Q: What does PET-MAD-S 1.6 (machine-learned potential) give for MoN [Pnma, orthorhombic]?
A: The unit-cell volume (8 atoms) is 80.63 Å³.

Q: What does r2SCAN+D4 give for (C2H6O2Se)(CH4O2Se) [P1, triclinic]?
A: The unit-cell volume is 193.8 Å³ and the number of atoms in the cell is 19.

Task: estimate the PBE0 result for Ba5Ta4O15 [P-3m1, trigonal].
Answer: unit-cell volume (24 atoms) 344.4 Å³ and volume per atom 14.35 Å³

Q: What does r²SCAN give for Hf2S3 [C2/m, monoclinic]?
A: The unit-cell volume (20 atoms) is 395.4 Å³.

Task: estimate the r2SCAN+D4 result for β-GaSe [P6_3/mmc, hexagonal].
Answer: unit-cell volume 197.6 Å³ and number of atoms in the cell 8

Task: estimate the PBE+D3(BJ) result for HfZrSe2Te2 [P2/m, monoclinic].
Answer: unit-cell volume 159.7 Å³ and number of formula units Z 1

Task: estimate the LDA result for Sn3GeSi3 [Cm, monoclinic].
Answer: unit-cell volume (28 atoms) 701.0 Å³

Q: What does PBEsol give for LaScO3 [P3m1, trigonal]?
A: The unit-cell volume is 67.77 Å³, the number of atoms in the cell is 5 and the volume per atom is 13.55 Å³.

Q: What does HSE06 give for NbZn [P4/nmm, tetragonal]?
A: The unit-cell volume (4 atoms) is 67.85 Å³.

Q: What does r²SCAN give for LiMgFeH7 [C222_1, orthorhombic]?
A: The unit-cell volume is 272.0 Å³ and the number of atoms in the cell is 40.

Q: What does HSE06 give for Zr5Ga [Cmmm]?
A: The unit-cell volume (12 atoms) is 258.3 Å³.

Q: What does LDA give for AgInSnSe4 [I-4]?
A: The unit-cell volume (Z = 2) is 366.9 Å³.

Q: What does r²SCAN give for ScFe2Ga [I4/mmm, tetragonal]?
A: The unit-cell volume (Z = 2) is 118.2 Å³ and the volume per atom is 14.78 Å³.

Task: estimate the PET-OMat-S (machine-learned potential) result for HfGeSi4N8 [Pm].
Answer: unit-cell volume 167.9 Å³ and number of atoms in the cell 14

Task: estimate the HSE06 result for ScKSe2 [R3m, rhombohedral].
Answer: unit-cell volume (hexagonal axes) 344.6 Å³ and number of atoms in the cell 12

Task: estimate the r2SCAN+rVV10 result for CsCrF3 [P3_121, trigonal].
Answer: unit-cell volume (Z = 3) 241.1 Å³ and volume per atom 16.07 Å³

Q: What does PBE give for SnSeS [Imma, orthorhombic]?
A: The unit-cell volume (Z = 8) is 631.2 Å³.

Task: estimate the SG4 result for ScInS2 [P-3m1].
Answer: unit-cell volume 86.76 Å³ and number of formula units Z 1

Task: estimate the r²SCAN result for LaAgTa2O7 [I-4m2, tetragonal].
Answer: unit-cell volume 324.5 Å³, number of formula units Z 2 and volume per atom 14.75 Å³

Task: estimate the r²SCAN result for RhSnF6 [P-1].
Answer: unit-cell volume 110.2 Å³, number of formula units Z 1 and volume per atom 13.78 Å³

Task: estimate the SevenNet-0 (machine-learned potential) result for Sr2HfZrO6 [I4/m, tetragonal].
Answer: unit-cell volume 283.1 Å³ and number of formula units Z 2

Q: What does r²SCAN give for Mo2Mn4Zn4GaAl2B2 [Cmmm, orthorhombic]?
A: The unit-cell volume is 393.3 Å³ and the number of atoms in the cell is 30.

Q: What does r2SCAN+rVV10 give for As5Se8 [F-43m, cubic]?
A: The unit-cell volume (52 atoms) is 1340 Å³ and the volume per atom is 25.76 Å³.

Q: What does r²SCAN give for Ni9Ge2Si [P-3m1, trigonal]?
A: The unit-cell volume is 130.4 Å³, the number of formula units Z is 1 and the volume per atom is 10.87 Å³.

Q: What does PBEsol give for HgZn3Te4 [Amm2, orthorhombic]?
A: The unit-cell volume is 472.4 Å³ and the number of formula units Z is 2.

Task: estimate the SevenNet-0 (machine-learned potential) result for Hf3Zr2C2N3 [I4mm, tetragonal].
Answer: unit-cell volume 245.7 Å³, number of formula units Z 2 and volume per atom 12.28 Å³

Task: estimate the r²SCAN result for Na2USiO6 [P4_2/m, tetragonal].
Answer: unit-cell volume (Z = 2) 268.2 Å³

Q: What does r2SCAN+rVV10 give for ordered Cs0.5Rb0.5PdF3 [P6_3/mmc, hexagonal]?
A: The unit-cell volume is 338.4 Å³, the number of atoms in the cell is 20 and the volume per atom is 16.92 Å³.

Q: What does PBEsol give for L21 ZrNi2Al?
A: The unit-cell volume (Z = 4) is 222.2 Å³ and the volume per atom is 13.89 Å³.

Task: estimate the r²SCAN result for NaMgNdHg [F-43m, cubic] (remark: not the ground state).
Answer: unit-cell volume 443.0 Å³ and number of formula units Z 4

Task: estimate the PET-OMat-S (machine-learned potential) result for NbV3Au2 [Amm2, orthorhombic].
Answer: unit-cell volume 188.1 Å³, number of atoms in the cell 12 and volume per atom 15.67 Å³

Q: What does LDA give for MgZn3Se4 [P-43m]?
A: The unit-cell volume (8 atoms) is 179.8 Å³.